BiLaO4 [C2/c, monoclinic]; DFT-r2SCAN; bulk elastic modulus: 122 GPa
PtRh2Ge3 [Pnma, orthorhombic]; DFT-r2SCAN; bulk elastic modulus: 173 GPa
Hf2Co3Si [P63/mmc]; MACE-MPA-0 (machine-learned potential); bulk elastic modulus: 188 GPa
alpha-boron suboxide; DFT-r2SCAN; bulk elastic modulus: 237 GPa [experiment: bulk modulus = 181 GPa]
TaCrTe4 [C2/m, monoclinic]; r2SCAN+rVV10; bulk elastic modulus: 30 GPa
ordered Mg0.25Cd0.75O [P-43m, cubic]; PET-OMAD-S (machine-learned potential); bulk elastic modulus: 107 GPa
Hf4Ir4BiSb3 [P-43m]; DFT-PBEsol; bulk elastic modulus: 165 GPa
ordered Ta0.75Nb0.25Pt [Fmm2, orthorhombic]; PET-OMAD-S (machine-learned potential); bulk elastic modulus: 246 GPa
Hf2La2O5Se2 [I4/mmm, tetragonal]; DFT-r2SCAN; bulk elastic modulus: 113 GPa
HgDy4Se2 [Cmcm, orthorhombic]; r2SCAN+rVV10; bulk elastic modulus: 76 GPa
BiCr2IrO8 [Cmmm]; r2SCAN+U; bulk elastic modulus: 211 GPa
chromium diiodide (CrI2) [C2/m, monoclinic]; r2SCAN+U+rVV10; bulk elastic modulus: 17 GPa